Computed values

[r²SCAN] FeCo2Sn3 (Pmma, orthorhombic): shear modulus G = 52.6 GPa, modulus of elasticity = 135 GPa, transverse contraction ratio = 0.28, density ρ = 8.37 g/cc, bulk modulus −V(∂P/∂V) = 101 GPa, elastic anisotropy (universal index) = 0.47
[r2SCAN+rVV10] CrPSe4 (P-1, triclinic): electron DOS mass mde = 2.6 m_0, effective density of states in the conduction band at 300 K = 1.1e+20 per cm³, spacing of the two lowest conduction bands in the spin channel of the CBM = 0.34 eV, mh* = 3.0 m_0, hole DOS effective mass = 5.3 m_0, 300 K effective density of valence-band states NV = 3e+20 per cm³
[r2SCAN+rVV10] Sr3GeCl2 (Immm, orthorhombic): V/N = 30.7 Å³ per atom
[HSE] Li5H4F (R-3m, rhombohedral): calculated electronic band gap = 4.71 eV
[r²SCAN] (41-50) BaCN2 surface (R-3c, rhombohedral), outermost layer N, subsurface BaC (out of BaCN), a half layer of N, Ba, C, N (out of BaCN), BaC and N, from the bulk band edges: valence band maximum below the vacuum level = 4.27 eV
[r2SCAN with HSE06 band edges] LaCuOSe (P4/nmm), Se on O's site, in the growth that favours it most: formation energy (charge 0, Fermi level at VBM) = 3.06 eV
[r2SCAN shifted to the HSE06 gap] Dy2CdGe4O12 (P-1, triclinic): long-wavelength refractive index = 1.77, clamped-ion dielectric permittivity ε(∞) = 3.13, 589 nm refractive index = 1.79, long-wavelength refractive-index anisotropy = 0.039, birefringence value (Δn) at λ = 589 nm = 0.040, Abbe's number = 47
[r2SCAN+rVV10] rhombohedral perovskite LaCuO3(11-20)/hexagonal TaSi2(10-10) stack: interface separation energy = 4.26 J m⁻², minimum distance across the interface d_min = 1.64 angstrom, contact potential = 2.12 eV
[r²SCAN] Sc4FeRu3 (I4/mmm, tetragonal), 99Ru Mössbauer spectroscopy: mean isomer shift δ with respect to metallic ruthenium = -0.09 mm/s
[r²SCAN] LuUCu4Si4 (P4/mmm): Fermi-level DOS including spin-orbit effects = 0.36 per eV per atom
[r²SCAN] NbCo2Zn (P4/mmm): elastic constant C11 = 242 GPa, elastic constant C12 = 153 GPa, elastic constant C13 = 120 GPa, elastic constant C33 = 240 GPa, elastic constant C44 = 91.2 GPa, elastic constant C66 = 119 GPa
[rVV10] SnPt2Se6 (P-3m1, trigonal): frequency of the lowest Γ-point optical mode (negative values denote imaginary frequencies) = 24.10 cm⁻¹
[GGA-PBEsol] ZrTaN2 (Pmma, orthorhombic): V/N = 11.0 Å³ per atom
[r2SCAN+rVV10] Cs3LiPu2S6 (C2/m, monoclinic): average electron effective mass = 13.00 m_0
[r²SCAN] Ta5Al3C (P63/mcm): worst-axis resistivity scaling figure of merit ρ0 × λ = 36.0 ×10⁻¹⁶ Ω m²
[r²SCAN] CsGdMo2O8 (P2/c, monoclinic), at 300 K: median phonon group velocity (heat-carrying modes, κ_max direction) = 1.3 km s⁻¹, median lifetime of heat-carrying phonons along the direction of highest thermal conductivity = 1.1 ps
[r2SCAN+rVV10] Pm-3m ZrIr3(111) on P3121 GaAsO4(0001) (remark: this method failed a lab check: work of separation): interface separation energy = 2.03 J m⁻²
[r²SCAN] Sc3RuB7 (Cmcm, orthorhombic): density ρ = 4.63 g/cc, energy above the lowest-energy combination of other phases = 23 meV per atom, atomisation energy per atom = 6.44 eV per atom, density of states at the Fermi energy = 0.28 per eV per atom
[r2SCAN+U+rVV10] Mn2PdO6 (P-31m, trigonal): energy separation to the next valence band of the same spin = 0.19 eV
[r2SCAN+rVV10] hexagonal WSe2(0001)/cubic GaN(111)A stack: interface separation energy = 0.58 J m⁻², minimum distance across the interface d_min = 2.81 angstrom, interface dipole = 0.12 eV
[r2SCAN+U] Sc2CrVO6 (R3, rhombohedral): elastic constant C15 = -9.4 GPa
[r2SCAN+rVV10] C11H18Cl2N4OZn (P-1, triclinic): V/N = 9.5 Å³ per atom
[r²SCAN] Ca2Ir3Al (P63/mmc, hexagonal): ΔHf = -0.65 eV per atom
[r2SCAN+rVV10] CoNi3Pt4Se16 (P1, triclinic): average distance from Ni to its 6 nearest neighbors = 2.405 angstrom